Calculated properties

At the MACE-MPA-0 (machine-learned potential) level, BaFe₂C₂ (I4/mmm) shows a cell volume (Z = 2) of 143.5 Å³.

At the r2SCAN level, HfZrCu₂ (Cm) shows a volume of the conventional unit cell of 273.1 Å³, a number of formula units Z of 4 and a volume per atom of 17.07 Å³.

According to HSE06, Aurivillius-phase strontium bismuth tantalate (Cmc2₁) has a unit cell volume (56 atoms) of 781.8 Å³.

According to r2SCAN, SiS2 (P6222) has a conventional cell volume (Z = 3) of 236.6 Å³.

At the PET-OMAD-S (machine-learned potential) level, ordered In₀.₂₅Al₀.₇₅N (P3m1) shows a cell volume (8 atoms) of 93.28 Å³ and a volume per atom of 11.66 Å³.

According to PBEsol, IrCu₃ (P6₃/mmc) has a volume of the conventional unit cell (Z = 2) of 96.87 Å³.

According to r2SCAN, Ca5Ge3 (I4/mcm) has a volume of the unit cell (32 atoms) of 875.8 Å³.

According to r2SCAN, Nb₃Hf₂C₂N₃ (Imm2) has a volume of the conventional unit cell of 226.4 Å³ and a number of atoms in the cell of 20.

At the PET-MAD-S 1.6 (machine-learned potential) level, La₂Pt₂Pd₄B (I4/mmm) shows a unit cell volume (18 atoms) of 315.2 Å³.

According to MEAM (force field), CoNi (P6̄m2) has a cell volume (Z = 1) of 22.03 Å³.

According to HSE06, TaRh (P2₁/m) has a volume of the conventional unit cell (Z = 2) of 62.88 Å³.

At the PET-OMat-S (machine-learned potential) level, LaFeGe₃ (I4mm) shows a conventional cell volume (10 atoms) of 191.4 Å³.

At the r2SCAN level, Y₁₂Rh₆Sn (Im3̄) shows a unit cell volume (38 atoms) of 970.1 Å³.

According to r2SCAN, AgHgGaSe₃ (C222₁) has a cell volume of 623.8 Å³ and a number of atoms in the cell of 24.

According to r2SCAN, PtIr₂NiSi₄ (Pm) has a cell volume V (Z = 1) of 112.1 Å³.

At the r2SCAN level, Mg2Ir2Sn (C2/c) shows a conventional cell volume (20 atoms) of 376.0 Å³.

According to PBEsol, CuAu-ordered InGaSb2 (P-4m2) has a conventional cell volume of 125.6 Å³, a number of atoms in the cell of 4 and a volume per atom of 31.41 Å³.

At the SevenNet-0 (machine-learned potential) level, YSc₄AlGaN₇ (Cm) shows a volume of the unit cell of 318.6 Å³ and a number of atoms in the cell of 28.

At the r2SCAN level, PtIn2 (Fm-3m) shows a unit-cell volume (12 atoms) of 262.7 Å³.

At the r2SCAN level, Sr₂LaCu (P4mm) shows a volume of the conventional unit cell of 149.9 Å³, a number of atoms in the cell of 4 and a volume per atom of 37.49 Å³.

At the r2SCAN+rVV10 level, Li₂CdS₂ (P3̄m1) shows a unit cell volume (Z = 1) of 85.55 Å³ and a volume per atom of 17.11 Å³.

At the PBEsol level, wurtzite aluminum antimonide (P6₃mc) shows a unit cell volume (Z = 2) of 116.5 Å³.

At the PET-MAD-S 1.6+D3(BJ) (machine-learned potential) level, Ga₆TeSe₃S₂ (Cm) shows a volume of the unit cell of 585.2 Å³ and a number of formula units Z of 2.

According to PBEsol, DyCsSe₂ (R3̄m) has a unit cell volume (hexagonal axes, 12 atoms) of 375.7 Å³.

According to MACE-MPA-0 (machine-learned potential), NbCu (Cmcm) has a cell volume of 121.9 Å³ and a number of atoms in the cell of 8.

According to r2SCAN+D3(BJ), C₅H₄N₂O₃S₂ (P1̄) (remark: doubtful: the cell isn't fully relaxed) has a conventional cell volume of 345.0 Å³ and a number of formula units Z of 2.

At the LDA level, MgZr (R-3m) shows a unit cell volume (hexagonal axes) of 126.3 Å³ and a number of formula units Z of 3.

According to PBE, antifluorite Na2Se (Fm-3m) has a unit cell volume (Z = 4) of 319.5 Å³.

According to PBEsol, HgZnTe₂ (P3m1) has a cell volume of 249.3 Å³, a number of formula units Z of 2 and a volume per atom of 31.17 Å³.

According to PBE, Na₃AgGe₂S₆ (P1) has a unit-cell volume (Z = 1) of 302.2 Å³.

At the RPBE level, Al₃In (I4/mmm) shows a unit cell volume of 157.7 Å³, a number of formula units Z of 2 and a volume per atom of 19.72 Å³.

At the PBEsol level, ordered In₀.₅Al₀.₅Sb (P3m1) shows a unit cell volume of 127.4 Å³ and a number of atoms in the cell of 4.